Simulation summary

Formula  Symmetry  Method  Wavelength at the reflectance minimum [nm]  Reflectance at the dip [%]
MgZr2Ni2  P4/mbm  DFT (r2SCAN)  510  50
Y5Pd2Sn  I4/mcm  DFT (r2SCAN)  400  35
Sr2Ag3Zn4Al  P-4m2  DFT (r2SCAN)  740  74
Zr2Rh2Ga  Immm  DFT (r2SCAN)  500  43